According to r2SCAN+rVV10, Ir(111) on Al2SiO5(101) (andalusite structure) (remark: this method failed a lab check: a work of adhesion's change between two substrates) has a work of separation of 0.87 J/m², a work of adhesion (at most twice the metal's surface energy) of 0.87 J/m² and a contact angle of 134 degrees.